triclinic HgPb3Te4 [P-1, No. 2] (atomic ordering with P-1 symmetry) was studied in GFN1-xTB (tight binding) (remark: doubtful: a label or description may not fit the structure that was computed), where its ΔE relative to the C2/m configuration equals 0.011 meV per atom.